First-principles data

ordered Mg$_{0.8}$Cd$_{0.2}$S$_{0.2}$Se$_{0.8}$ [Imm2] by GGA-PBEsol -> isotropically averaged refractive index n(λ → ∞) 2.237